Simulation summary

the learned potential PET-MAD, at its own relaxed structure and not DFT's gives InCu3O5 [P2/c, no. 13] a MLIP-relaxed volume of 10.67 Å³/atom, a ML-potential energy of formation for structures optimised with the same potential of -0.943 eV per atom and a ΔE_MLIP vs. competing phases (all phases MLIP-relaxed) of 78 meV per atom. r²SCAN+rVV10 predicts that ZnPd2NiSc4 [R-3m, no. 166] has a N(E) within ~0.2 eV of EF of 0.662 states/eV per atom. r2SCAN predicts that Au2Sr6S [Pnnm, no. 58] has a mean Bader charge on strontium atoms of 1.08 e, a mean Bader charge on gold atoms of -2.42 e and a mean Bader charge on sulfur atoms of -1.67 e. r2SCAN predicts that Ag3GeP7 [P21/m, no. 11] has a 3p-projected electron count per P site in the occupied bands of 3.5 and an occupied P 3p band center relative to the valence band maximum of -4.61 eV. r2SCAN gives Co8N [Fm-3m, no. 225] an electronic density of states at the Fermi level N(EF) of 0.77 per eV per atom. r2SCAN predicts that LaPd2Al5 [Immm] has a bulk resistivity times mean free path along the axis where the product is largest of 19.7 ×10⁻¹⁶ Ω m². PBEsol gives europium dicarbide [I4/mmm, no. 139] a N(E) within ~0.2 eV of EF of 2.200 states/eV per atom, an average electron speed at the Fermi level of 0.702 10⁵ m/s, a degree of spin polarisation around EF of 94.32 % and a highest spin moment of any atom of 6.492 μ_B. r2SCAN predicts that the Ga–V antisite pair in GaVMn2 [Fm-3m, no. 225] (charge: 0) has a close anti-site pair energy of 0.18 eV. SevenNet-l3i5 (machine-learned potential) predicts that α-elemental iron has a Hill-averaged shear modulus GH of 56.67 GPa, a Hill Young's modulus EH of 143.7 GPa, a C11 of 134.7 GPa, a C12 of 87.29 GPa, a C44 of 100.2 GPa and a Poisson's ratio (Voigt–Reuss–Hill average) of 0.268. In experiments on Fe (Im-3m), the shear modulus is 80 GPa (α, 298 K), the Young's modulus is 197 GPa (bcc), the C11 is 237 GPa (α, single crystal), the C12 is 141 GPa (α, single crystal), the C44 is 112 GPa (bcc, single crystal, 298 K) and the Poisson's ratio is 0.293 (293 K, soft). r2SCAN gives GaZnPS [R3m, no. 160] (remark: signs depend on the cell's orientation) a second-order nonlinear coefficient d33 of 28.2 pm/V, a second-order nonlinear coefficient d22 of -18.4 pm/V and a second-order nonlinear coefficient d31 of -12.5 pm/V. r2SCAN gives La2CaTe3 [P-3m1, no. 164] an enthalpy of formation of -1.85 eV per atom. r2SCAN predicts that TiCu3NaS4 [P-43m, no. 215] has a computed band-gap energy of 1.82 eV. LDA predicts that a neutral Ti vacancy in GaTiMg2 [P4/mmm, no. 123] (32-atom cell, from the pure elements) (remark: doubtful: it includes the strain energy of another functional's geometry) has a formation enthalpy of 1.20 eV. r2SCAN gives Pd2RhMo [P4mm, no. 99] an average Bader volume per Mo atom of 13.1 Å³, an average Bader volume per Rh atom of 14.9 Å³ and an average Bader volume per Pd atom of 15.5 Å³. r2SCAN gives NbBa3NaO6 [R-3c, no. 167] a root-mean-square displacement of Na along one axis at 0 K of 0.064 Å, a root-mean-square displacement of Ba along one axis at 0 K of 0.037 Å, a root-mean-square displacement of Nb along one axis at 0 K of 0.033 Å and a root-mean-square displacement of O along one axis at 0 K of 0.062 Å. r2SCAN predicts that tungstia [P-421m, no. 113] has a convex hull distance ΔE_hull of 0.0 meV per atom, a cohesive energy of 6.43 eV per atom, a ρ of 6.90 g/cc and a formation energy per atom including spin-orbit coupling of -2.294 eV per atom. When WO3 (P21/c) is measured, the cohesive energy is 2439.8 kJ/mol (enthalpy of atomisation at 298.15 K) and the formation enthalpy is -201.45 kcal/mol (298 K, yellow form). When WO3 (monoclinic, P21/c) is measured, the density is 7.2 g/cm³.